| Crystal | Symmetry | Method | Result |
|---|---|---|---|
| LiAlBr4 (lithium aluminum tetrabromide) | Cmmm, #65 | SevenNet-0+D3(BJ) (machine-learned potential) | cell volume V 297.1 Å³; number of formula units Z 2 |
| CoW | P4/mmm, no. 123 | PET-OMat-S (machine-learned potential) | cell volume V (2 atoms) 26.33 Å³; volume per atom 13.17 Å³ |
| Pb$_2$HfGeO$_8$ | Immm, no. 71 | DFT-PBEsol | cell volume V 300.9 Å³; number of formula units Z 2 |
| AlCu$_4$Ni$_2$ | C2/m, no. 12 | DFT-PBEsol | cell volume V 159.1 Å³; number of atoms in the cell 14 |